Q: What does r2SCAN give for ZnIn₃ (R3̄m, #166)?
A: The unscreened intraband plasma energy is 9.87 eV, the lowest bare plasma energy over all polarisations is 8.78 eV, the first (lowest) plasmon energy is 11.17 eV, the quasi-static Q_LSPR (−ε_1/ε_2) at 633 nm is 0.89, the total solar absorptance of an opaque surface is 14 % and the visible light transmittance of a 10 nm film is 11 %.

Task: estimate the r2SCAN result for SrNiIrAl5 (Imm2).
Answer: unscreened intraband plasma energy 4.57 eV, lowest bare plasma energy over all polarisations 3.68 eV, first (lowest) plasmon energy 15.01 eV, quasi-static Q_LSPR (−ε_1/ε_2) at 633 nm 0.37, total solar absorptance of an opaque surface 39 % and visible light transmittance of a 10 nm film 34 %